Calculated properties

Formula  Symmetry  System  Functional  Result
rocksalt yttrium monotelluride  -  start: PBEsol  G0W0 from PBEsol  inelastic lifetime τ of 2 eV electrons from PBEsol-based G0W0 2.8 fs; electron IMFP at 2 eV from PBEsol-based G0W0 1.3 nm; electron IMFP at 5 eV from PBEsol-based G0W0 0.7 nm
FePd8  No. 139  -  G0W0 from PBEsol  inelastic lifetime τ of 2 eV electrons from PBEsol-based G0W0 4.1 fs; electron IMFP at 2 eV from PBEsol-based G0W0 4.7 nm; electron IMFP at 5 eV from PBEsol-based G0W0 2.4 nm; PBEsol+G0W0 quasiparticle lifetime of holes 2 eV below the Fermi level 2.1 fs; hole inelastic mean free path at 2 eV (G0W0 on top of PBEsol) 0.5 nm; majority-to-minority electron IMFP ratio λ↑/λ↓ at 2 eV from G₀W₀ with a PBEsol starting point 4.8